First-principles data

Within PBE+U, Li2SnV3O8 (#9) is found to have a net moment per formula unit of 5.00 μB.
Within r2SCAN+rVV10, InRhTe2 (#164) is found to have a net magnetic moment of 0.00 μB/formula unit.
Within r2SCAN meta-GGA, K4BeAs2 (#166) is found to have a net moment of 0.00 μB/formula unit.
Within HSE06 hybrid DFT, Ca3MnBi2O9 (P-3m1) (remark: another spin order may be lower) is found to have a magnetic moment per formula unit of 3.29 μB.
Within r2SCAN meta-GGA, TaCo3 (Fmmm) (remark: another spin order may be lower) is found to have a total spin moment of 2.95 μB/formula unit.
Within r2SCAN meta-GGA, Sc7WMo12O48 (#1) is found to have a magnetic moment of 0.00 μB/formula unit.
Tl2HgTiSe4 (#121) was studied in r2SCAN+rVV10, where its net magnetic moment equals 0.00 μB per formula unit.
Y2SiCl2 (#166) was studied in HSE06+D3, where its total spin moment equals 0.00 μB/formula unit.
NiSe (R-3m) was studied in LAK, where its magnetic moment per formula unit equals 0.00 μB.
spinel MgZr2S4 was studied in r2SCAN meta-GGA, where its magnetic moment equals 0.00 μB per formula unit.
MgMnAlS4 (#74) was studied in r2SCAN meta-GGA, where its total magnetic moment equals 4.00 μB per formula unit.
ScSn4 (#63) was studied in r2SCAN meta-GGA, where its net magnetic moment equals 0.00 μB/formula unit.
Within r2SCAN meta-GGA, LaFe4Sb12 (#204) (remark: other calculations of this phase find no net moment) is found to have a magnetic moment per formula unit of 1.00 μB.
Nb2CrMn3Co6 (#12) was studied in DFT (PBEsol) (remark: another spin order may be lower), where its net magnetic moment equals 18.28 μB/formula unit.
Ru2Ni3Cu2 (#166) was studied in r2SCAN meta-GGA (remark: another spin order may be lower), where its total magnetic moment per formula unit equals 2.08 μB.
Na2Ni3S4 (#70) was studied in r2SCAN meta-GGA, where its net moment per formula unit equals 0.00 μB.
Within HSE06 hybrid DFT, Bi14MoO24 (#1) is found to have a net magnetic moment of 0.00 μB/formula unit.
Within DFT (PBEsol), Sc8Ru2ZnHg (#139) (remark: doubtful; another spin order may be lower) is found to have a magnetic moment of 1.21 μB per formula unit.
Sn2Sb2Se5 (P-3m1) was studied in r2SCAN+rVV10, where its net magnetic moment equals 0.00 μB/formula unit.
FeRhNiAl (#47) was studied in DFT (PBEsol) (remark: another spin order may be lower), where its total magnetic moment per formula unit equals 3.71 μB.
Within r2SCAN meta-GGA, Mn2Co3As (#164) is found to have a total magnetic moment per formula unit of 10.00 μB.
double perovskite La2CuIrO6 (#14) was studied in r2SCAN meta-GGA, where its total spin moment per formula unit equals 2.0 μB.
Within DFT (PBEsol), VNb2Cr2N5 (#44) (remark: another spin order may be lower) is found to have a total magnetic moment of 4.63 μB per formula unit.
Heusler DyPd2In was studied in OFR2 (remark: other calculations of this phase find no net moment), where its magnetic moment per formula unit equals 4.81 μB.